Formula & Space group & Functional & Result \\
\hline
trigonal Li₃CmBi₂ & P3̄m1 & r²SCAN & unit cell volume (6 atoms) 140.2 Å³ \\
PtCu5 & P-3m1 & PBEsol & unit cell volume (6 atoms) 73.25 Å³ \\
Ru4CuAl5 & P4/mmm & PBEsol & cell volume V 131.4 Å³; number of atoms in the cell 10; volume per atom 13.14 Å³ \\
hexagonal BaAl₂Ga₂O₇ & P6₃/m & r2SCAN-L & conventional cell volume (24 atoms) 295.3 Å³ \\
rhombohedral Bi₃As & R3̄m & r2SCAN+rVV10 & conventional cell volume (hexagonal axes, 24 atoms) 763.0 Å³ \\
Lu2Sn2O7 & Fd-3m & PET-MAD-S 1.6 (machine-learned potential) & volume of the unit cell (88 atoms) 1094 Å³; volume per atom 12.43 Å³ \\
tetragonal Fe₅As₄ & I4/m & r²SCAN & unit cell volume 263.7 Å³; number of atoms in the cell 18 \\
trigonal AgCuZn₃ & P3m1 & PET-OMAD-S (machine-learned potential) & unit cell volume (5 atoms) 76.58 Å³ \\